When Fe$_2$GaMn$_3$ in No. 109 is calculated with DFT (r2SCAN), the volume of the conventional unit cell is 321.8 Å³ and the number of formula units Z is 4.
We ran rVV10 on skippenite (Bi$_2$Se$_2$Te) in No. 166 and found that its unit-cell volume (hexagonal axes, Z = 3) is 478.1 Å³ and its volume per atom is 31.87 Å³.
When NiV in No. 141 is calculated with DFT (r2SCAN), the cell volume V is 96.32 Å³ and the number of atoms in the cell is 8.
We ran DFT (PBEsol) on C$_7$Si$_6$Sn in No. 160 and found that its cell volume (hexagonal axes) is 466.1 Å³ and its number of formula units Z is 3.
We ran PET-OMat-S (machine-learned potential) on Ga$_4$Zr$_3$ in No. 71 and found that its cell volume is 266.0 Å³, its number of formula units Z is 2 and its volume per atom is 19.00 Å³.
When Ga2AlBAs4 in Pm is calculated with MACE-MPA-0 (machine-learned potential), the unit cell volume is 168.4 Å³ and the number of atoms in the cell is 8.
We ran DFT (PBEsol) on AlGa$_3$NP$_5$Sc$_2$ in No. 157 and found that its volume of the conventional unit cell is 240.2 Å³, its number of atoms in the cell is 12 and its volume per atom is 20.02 Å³.
When SrCaNI in R-3m is calculated with DFT (LDA), the cell volume (hexagonal axes, 24 atoms) is 553.1 Å³ and the volume per atom is 23.04 Å³.
We ran DFT (PBEsol) on CO$_2$ in No. 180 and found that its volume of the conventional unit cell (9 atoms) is 72.51 Å³.
We ran DFT (r2SCAN) on H$_3$NiSr in No. 194 and found that its unit cell volume is 110.0 Å³, its number of formula units Z is 2 and its volume per atom is 11.00 Å³.
When La2Ni2Sn in Immm is calculated with DFT (r2SCAN), the unit cell volume (Z = 2) is 222.6 Å³.
When BaNbO$_6$SrTi in No. 216 is calculated with DFT (PBEsol), the volume of the unit cell is 508.8 Å³ and the number of atoms in the cell is 40.
We ran MEAM (force field) on D03 CoFe$_3$ and found that its conventional cell volume (Z = 4) is 186.1 Å³.
When Ga$_4$Mg$_3$Sc$_8$Zn in No. 221 is calculated with DFT (PBEsol), the unit cell volume is 308.0 Å³, the number of formula units Z is 1 and the volume per atom is 19.25 Å³.
When pyrite-type IrSe$_2$ is calculated with DFT (r2SCAN), the conventional cell volume (Z = 4) is 221.8 Å³.
When La$_5$Ni$_2$Si in No. 140 is calculated with DFT (r2SCAN), the unit cell volume is 845.1 Å³ and the number of formula units Z is 4.
We ran DFT (PBEsol) on Mo$_3$Nb$_2$ in No. 12 and found that its unit cell volume (10 atoms) is 160.9 Å³ and its volume per atom is 16.09 Å³.
When C12Cl8N4O2 in C2/m is calculated with r²SCAN+D3(BJ), the unit cell volume is 821.9 Å³, the number of atoms in the cell is 52 and the volume per atom is 15.81 Å³.
When CoLaMnO$_6$Sr in No. 8 is calculated with r²SCAN+U, the cell volume is 229.2 Å³ and the number of formula units Z is 2.
When Li3Cu in Pm-3m is calculated with PET-OMAD-S (machine-learned potential), the unit cell volume is 59.54 Å³, the number of atoms in the cell is 4 and the volume per atom is 14.89 Å³.
When O$_7$Se$_2$Tl$_4$ in No. 8 is calculated with r²SCAN+rVV10, the conventional cell volume (26 atoms) is 485.4 Å³.
We ran DFT (LDA) on Sr2BiTaO6 in Pmm2 and found that its cell volume V (10 atoms) is 160.5 Å³.
We ran DFT (r2SCAN) on Al$_8$Fe$_4$Th in No. 139 and found that its unit cell volume (26 atoms) is 390.3 Å³ and its volume per atom is 15.01 Å³.
When Fe$_4$HfMn in No. 216 is calculated with DFT (r2SCAN), the cell volume (24 atoms) is 321.1 Å³.
When GeNZr$_3$ in No. 63 is calculated with DFT (LDA), the cell volume is 322.0 Å³ and the number of atoms in the cell is 20.
We ran DFT (r2SCAN) on FeMgPt$_2$ in No. 123 and found that its unit-cell volume (4 atoms) is 58.87 Å³.
When rock-salt InN is calculated with SevenNet-l3i5 (machine-learned potential), the conventional cell volume (Z = 4) is 104.5 Å³.
We ran DFT (PBEsol) on AlNbPd$_2$ in No. 123 and found that its volume of the conventional unit cell is 59.35 Å³, its number of atoms in the cell is 4 and its volume per atom is 14.84 Å³.
When BaFe$_2$HfO$_6$ in No. 155 is calculated with MACE-MPA-0 (machine-learned potential), the cell volume V (hexagonal axes) is 373.0 Å³ and the number of formula units Z is 3.
When Rb3SbTe3Se in R3m is calculated with r²SCAN+rVV10, the volume of the conventional unit cell (hexagonal axes) is 960.2 Å³ and the number of formula units Z is 3.
We ran DFT (LDA) on GeLiLuNi in No. 216 and found that its unit cell volume is 222.1 Å³ and its number of formula units Z is 4.
We ran r²SCAN+rVV10 on Ga$_2$Te$_2$Y$_7$ in No. 44 and found that its cell volume (22 atoms) is 608.5 Å³.